Computed values

1. NaReP₂ [No. 194]: r²SCAN+rVV10 with independent particles and G0W0's gap, at 1064 nm birefringence at 1064 nm, if that lies below the direct gap 1.090, refractive index at 1064 nm, if that lies below the direct gap 3.91